Simulation summary

r2SCAN+rVV10 predicts that La4AlTe3 (P2/c) has a dNN(La–Al) of 3.11 Å and a dNN(La–Te) of 3.22 Å. r2SCAN meta-GGA predicts that SrMgRu2O8 (P-3m1) has a dNN(Ru–O) of 1.75 Å, a dNN(Mg–O) of 2.06 Å and a dNN(Sr–O) of 2.60 Å. r2SCAN meta-GGA gives gamma-MnS (P63mc) a dNN(Mn–S) of 2.40 Å. r2SCAN meta-GGA gives Cu2HgGeTeS3 (Cm, monoclinic) a dNN(Ge–S) of 2.27 Å, a dNN(Cu–S) of 2.29 Å, a dNN(Ge–Te) of 2.57 Å and a dNN(Hg–S) of 2.57 Å. r2SCAN meta-GGA gives CoPt2 (I41/amd, tetragonal) a Co–Co nearest-neighbor distance of 2.65 Å, a dNN(Co–Pt) of 2.66 Å and a Pt–Pt nearest-neighbor distance of 2.66 Å. r2SCAN meta-GGA predicts that VNi2Pt5 (Pbam, orthorhombic) has a dNN(V–Pt) of 2.59 Å and a dNN(Ni–Pt) of 2.61 Å. r2SCAN+U+rVV10 predicts that AgMoCl6 (R-3) has a dNN(Mo–Cl) of 2.36 Å and a dNN(Ag–Cl) of 2.64 Å. r2SCAN+rVV10 gives Na2CeSnI8 (P2/m, monoclinic) a dNN(Sn–I) of 3.01 Å, a dNN(Ce–I) of 3.05 Å and a dNN(Na–I) of 3.09 Å. r2SCAN meta-GGA predicts that Li2PaUO6 (R-3, rhombohedral) has a dNN(Li–O) of 1.94 Å, a dNN(U–O) of 2.16 Å and a dNN(Pa–O) of 2.19 Å. r2SCAN meta-GGA predicts that Li2CdRuF8 (Cmmm, orthorhombic) has a dNN(Ru–F) of 1.87 Å, a dNN(Li–F) of 1.91 Å and a dNN(Cd–F) of 2.11 Å. r2SCAN+rVV10 gives C14H17N3 (P-1) a dNN(C–H) of 1.08 Å, a dNN(C–N) of 1.16 Å and a C–C nearest-neighbor distance of 1.37 Å. r2SCAN meta-GGA predicts that strontium hafnate (P4mm, tetragonal) has a dNN(Hf–O) of 2.04 Å and a dNN(Sr–O) of 2.85 Å. r2SCAN meta-GGA gives MnFe5Pt6 (Cmmm, orthorhombic) a dNN(Fe–Pt) of 2.64 Å and a dNN(Mn–Pt) of 2.68 Å. r2SCAN+U predicts that Mo17O47 (P1, triclinic) has a dNN(Mo–O) of 1.72 Å. r2SCAN meta-GGA gives ScCuGa (C2/m, monoclinic) a dNN(Cu–Ga) of 2.41 Å and a dNN(Sc–Cu) of 2.84 Å. r2SCAN meta-GGA gives KLiCN2 (P2/c, monoclinic) a dNN(C–N) of 1.24 Å, a dNN(Li–N) of 2.10 Å and a dNN(K–N) of 2.84 Å. r2SCAN+rVV10 predicts that C10H10N2O8S2Zn (P-1, triclinic) has a dNN(N–H) of 1.05 Å, a dNN(H–C) of 1.08 Å, a C–C nearest-neighbor distance of 1.37 Å, a dNN(O–S) of 1.45 Å and a dNN(Zn–O) of 1.95 Å. r2SCAN meta-GGA predicts that HoFe5P3 (Pnma, orthorhombic) has a dNN(Fe–P) of 2.27 Å and a dNN(Ho–P) of 2.81 Å. r2SCAN+rVV10 gives Gd2SBr2 (R-3m, rhombohedral) a dNN(Gd–S) of 2.73 Å and a dNN(Gd–Br) of 2.94 Å. r2SCAN meta-GGA gives Ba2LaBiO6 (P21/c, monoclinic) a dNN(Bi–O) of 2.11 Å, a dNN(La–O) of 2.36 Å and a dNN(Ba–O) of 2.72 Å. r2SCAN meta-GGA gives BaSrH4 (P4/mmm, tetragonal) a dNN(Sr–H) of 2.59 Å and a dNN(Ba–H) of 2.69 Å. r2SCAN meta-GGA gives La2Ru5Si4 (Fmmm, orthorhombic) a dNN(Ru–Si) of 2.31 Å and a La–La nearest-neighbor distance of 3.32 Å. r2SCAN+U predicts that K2VW3O12 (C2/m, monoclinic) has a dNN(W–O) of 1.87 Å, a dNN(V–O) of 1.90 Å and a dNN(K–O) of 2.96 Å. r2SCAN meta-GGA gives Mg3Zn2Ga3 (Cmcm, orthorhombic) a dNN(Zn–Ga) of 2.49 Å and a dNN(Mg–Ga) of 2.81 Å. r2SCAN+rVV10 gives SnSe5 (C2/m) a Se–Se nearest-neighbor distance of 2.66 Å and a dNN(Sn–Se) of 2.70 Å. r2SCAN meta-GGA predicts that Hf6AuIn (Pm-3) has a Hf–Hf nearest-neighbor distance of 2.71 Å, a dNN(Hf–Au) of 3.07 Å and a dNN(Hf–In) of 3.09 Å. r2SCAN meta-GGA gives RhSnRuO6 (P42nm, tetragonal) a dNN(Ru–O) of 1.95 Å, a dNN(Rh–O) of 1.97 Å and a dNN(Sn–O) of 2.04 Å. r2SCAN+rVV10 predicts that C12H8Cl2O9Pb2S2 (P-1, triclinic) has a dNN(Pb–O) of 2.36 Å. r2SCAN+rVV10 predicts that LiInI2 (Pnma, orthorhombic) has a dNN(Li–I) of 2.70 Å and a dNN(In–I) of 3.36 Å. r2SCAN meta-GGA gives La8IrIn3 (P63mc) a dNN(La–Ir) of 2.93 Å and a dNN(La–In) of 3.27 Å. r2SCAN+rVV10 gives C26H22N4O10Zn2 (P-1, triclinic) a dNN(H–C) of 1.08 Å, a dNN(C–O) of 1.24 Å, a dNN(N–C) of 1.33 Å, a C–C nearest-neighbor distance of 1.37 Å and a dNN(Zn–O) of 1.95 Å. r2SCAN meta-GGA gives TiMn6Al6 (Imm2, orthorhombic) a Mn–Mn nearest-neighbor distance of 2.46 Å, a dNN(Mn–Al) of 2.57 Å and a dNN(Ti–Al) of 2.85 Å.